DFT results

Task: estimate the r2SCAN result for monoclinic Ba2(PO4)I (P21/c, monoclinic).
Answer: E_hull 0.0 meV per atom, E_coh 5.49 eV/atom, theoretical density 4.55 g/cm3 and formation enthalpy with spin-orbit coupling -2.978 eV/atom

Task: estimate the r2SCAN+U+rVV10 result for Li5CrI8 (Cmmm).
Answer: E_hull 5 meV per atom, theoretical density 4.48 g/cm3 and formation enthalpy with spin-orbit coupling -1.118 eV/atom

Q: What does r2SCAN+rVV10 give for monoclinic C14H16N2O4 (Pc, monoclinic)?
A: The E_hull is 164 meV per atom, the E_coh is 4.91 eV/atom and the theoretical density is 1.43 g/cm3.

Task: estimate the r2SCAN+rVV10 result for orthorhombic Sr2MgBiP (Cmc21, orthorhombic).
Answer: E_hull 68 meV per atom, E_coh 3.43 eV/atom, theoretical density 4.83 g/cm3 and formation enthalpy with spin-orbit coupling -1.055 eV/atom

Q: What does r2SCAN+U give for monoclinic KBeCrO3 (P21/m, monoclinic)?
A: The E_hull is 36 meV per atom and the theoretical density is 3.42 g/cm3.

Task: estimate the r2SCAN result for tetragonal KLiF2 (P4/nmm, tetragonal).
Answer: E_hull 7 meV per atom, E_coh 4.09 eV/atom and theoretical density 2.66 g/cm3

Task: estimate the r2SCAN+rVV10 result for Sn2GeF8 (C2/m).
Answer: E_hull 24 meV per atom, E_coh 4.20 eV/atom, theoretical density 4.47 g/cm3 and formation enthalpy with spin-orbit coupling -2.553 eV/atom

Q: What does r2SCAN+U+rVV10 give for Cs3RbCo2Cl8 (P-3m1)?
A: The E_hull is 59 meV per atom and the theoretical density is 3.10 g/cm3.

Q: What does r2SCAN+rVV10 give for BaSrMgSbAs (Cmc21)?
A: The E_hull is 50 meV per atom, the E_coh is 3.55 eV/atom, the theoretical density is 4.47 g/cm3 and the formation enthalpy with spin-orbit coupling is -1.186 eV/atom.

Task: estimate the r2SCAN result for orthorhombic Nb5O12F (Pmma, orthorhombic).
Answer: E_hull 24 meV per atom, E_coh 6.64 eV/atom and theoretical density 5.15 g/cm3
As measured, Nb5O12F (orthorhombic) has a density of 5.09 g/cm³ (calculated from X-ray cell).

Q: What does r2SCAN+U give for monoclinic HgMn4Cl8 (C2/m, monoclinic)?
A: The E_hull is 27 meV per atom, the theoretical density is 3.68 g/cm3 and the formation enthalpy with spin-orbit coupling is -1.478 eV/atom.

Q: What does r2SCAN+rVV10 give for triclinic C20H13N3OS (P-1, triclinic)?
A: The E_hull is 297 meV per atom, the E_coh is 5.33 eV/atom and the theoretical density is 1.53 g/cm3.